DFT results

Task: estimate the r2SCAN meta-GGA result for tetragonal MnFe3Pt12 (P4/mmm).
Answer: magnetic moment per atom 0.02 μB/atom

Task: estimate the r²SCAN+D4 result for manganese orthosilicate olivine (remark: in its own antiferromagnetic order).
Answer: magnetic moment per atom 0.00 μB/atom

Task: estimate the r²SCAN+U result for triclinic Mn3FeSn2(PO4)6 (P1).
Answer: magnetic moment per atom 0.25 μB/atom

Task: estimate the r2SCAN meta-GGA result for cubic CaPtGa (P2_13).
Answer: magnetic moment per atom 0.00 μB/atom

Task: estimate the r2SCAN meta-GGA result for hexagonal Ni5Cu (P-6m2).
Answer: magnetic moment per atom 0.00 μB/atom

Task: estimate the r2SCAN meta-GGA result for orthorhombic Ba6Y3Cu9O20 (Pmmm).
Answer: magnetic moment per atom 0.00 μB/atom

Task: estimate the DFT-LDA result for tetragonal MnCoSn4 (I422).
Answer: magnetic moment per atom 0.36 μB/atom

Q: What does rev-vdW-DF2 give for orthorhombic Cs2(NO3)Br (Imm2)?
A: The magnetic moment per atom is 0.00 μB/atom.